[HSE06+BSE] GeSiO4 (Fdd2), +3% uniaxial strain along [001], other dimensions held: binding energy of the lowest zero-momentum exciton = 1.288 eV, real part of the complex refractive index at 589 nm with excitonic effects = 1.618